Simulation summary

AMSET without the carriers' screening of phonons (r2SCAN's bands fitted to HSE06's, with spin-orbit coupling) gives AuAsSe (No. 29) a mobility of electrons at 600 K by AMSET of 255 cm²/(V s), a Seebeck coefficient with 10¹⁹ electrons per cm³ at 600 K by AMSET of -321 μV/K, a mobility of electrons at 600 K by AMSET along the second-best axis of 199 cm²/(V s), a rate at which polar phonons scatter electrons in the pure crystal at 600 K of 17.1 per ps, a share of polar phonons in the pure crystal's scattering of electrons at 600 K of 86 % and a conductivity with 10¹⁹ electrons per cm³ at 600 K by AMSET of 272 S/cm.